Simulation summary

GaLi [Fd$\bar{3}$m, #227] by PET-OMAD-S (machine-learned potential) => volume of the conventional unit cell 233.1 Å³, number of atoms in the cell 16
La4Te3 [R-3m] by r2SCAN => unit cell volume (hexagonal axes, 21 atoms) 765.8 Å³
NpB$_{3}$F$_{12}$ [P6$_{3}$/m, #176] by r2SCAN => cell volume V (32 atoms) 416.0 Å³
AlPSnS [P3m1, #156] by r²SCAN+rVV10 => cell volume (4 atoms) 97.75 Å³, volume per atom 24.44 Å³
Zn$_{3}$Au$_{4}$Zr [P4/mmm, #123] by r2SCAN => unit cell volume (8 atoms) 134.6 Å³
Al$_{3}$Ru$_{2}$Zr$_{2}$Sc$_{3}$ [I4/mmm, #139] by r2SCAN => volume of the conventional unit cell 734.0 Å³, number of formula units Z 4
PtTe [R-3m] by r²SCAN+D3(BJ) => volume of the unit cell (hexagonal axes) 273.8 Å³, number of formula units Z 6
Cs2Th(PO4)2 [I41/amd] by r2SCAN => volume of the unit cell (52 atoms) 918.3 Å³
CaSrBa$_{2}$P$_{2}$O [Immm, #71] by PBEsol => cell volume V 368.2 Å³, number of atoms in the cell 14
CaSc$_{2}$O$_{4}$ (calcium scandium oxide) [Pmmn, #59] by r2SCAN => volume of the conventional unit cell (Z = 4) 376.6 Å³
B$_{4}$PAsSb$_{2}$ [Pmm2, #25] by LDA => cell volume 118.0 Å³, number of atoms in the cell 8, volume per atom 14.75 Å³
Nb2O5 [Pmmn] by rev-vdW-DF2 => unit cell volume (14 atoms) 198.7 Å³, volume per atom 14.19 Å³
OsCrBa$_{2}$O$_{6}$ [Fm$\bar{3}$m, #225] by r2SCAN => unit cell volume 506.8 Å³, number of atoms in the cell 40
Ga$_{4}$SeS$_{3}$ [P3m1, #156] by PBE+D3(BJ) => volume of the conventional unit cell 177.6 Å³, number of atoms in the cell 8
AlSc$_{3}$N$_{4}$ [R$\bar{3}$m, #166] by PBE => unit cell volume (hexagonal axes) 259.0 Å³, number of formula units Z 3
TaSiSe$_{2}$ [P6$_{3}$/mmc, #194] by SevenNet-l3i5 (machine-learned potential) => conventional cell volume 171.5 Å³, number of formula units Z 2
rock-salt barium monoselenide [Fm$\bar{3}$m, #225] by PBE => volume of the unit cell 296.2 Å³, number of formula units Z 4
RuNiAl2 [Fm-3m] by PBEsol => unit cell volume 199.3 Å³, number of formula units Z 4, volume per atom 12.46 Å³
cristobalite-type germanium(IV) oxide [P4$_{1}$2$_{1}$2, #92] by HSE06 => volume of the unit cell 187.3 Å³, number of formula units Z 4, volume per atom 15.61 Å³
Cs$_{2}$GeF$_{6}$ (caesium hexafluorogermanate) [Fm$\bar{3}$m, #225] by PET-MAD-S 1.6+D3(BJ) (machine-learned potential) => volume of the conventional unit cell 707.6 Å³, number of formula units Z 4
Mn$_{4}$Ag$_{3}$O$_{8}$ [P2/m, #10] by r²SCAN+U => unit cell volume 189.0 Å³, number of formula units Z 1
Al$_{4}$ScN$_{5}$ [I$\bar{4}$m2, #119] by r2SCAN => conventional cell volume (20 atoms) 223.4 Å³, volume per atom 11.17 Å³
Ga$_{6}$Co$_{5}$Fe [Immm, #71] by r2SCAN => unit cell volume 276.1 Å³, number of formula units Z 2
PbFeTi [Cmcm, #63] by PET-OMat-S (machine-learned potential) => unit-cell volume 208.4 Å³, number of formula units Z 4, volume per atom 17.36 Å³